Formula & Symmetry & System & Theory & Result \\
\hline
InSc$_{2}$YP & P4/mmm & - & MS-B86bl & density of states N(E) averaged over approximately E$_{F}$ ± 0.4 eV 0.493 states/eV per atom \\
Cr2Ir9Ni & P4/mmm & - & SOGGA11 & density of states N(E) averaged over approximately E$_{F}$ ± 0.4 eV 0.998 states/eV per atom; spin polarisation of the electronic states near the Fermi level 10.36 %; maximum atom-resolved spin moment 0.894 μB \\
Ir$_{5}$Nb$_{3}$ & Amm2 & - & DFT-LDA & density of states N(E) averaged over approximately E$_{F}$ ± 0.4 eV 0.688 states/eV per atom \\
Hf3TaSe8 & P-3m1 & neutral Hf vacancy (site 2 of 2), 36-atom cell & r2SCAN+D3(BJ) & density of states N(E) averaged over approximately E$_{F}$ ± 0.4 eV 0.422 states/eV per atom \\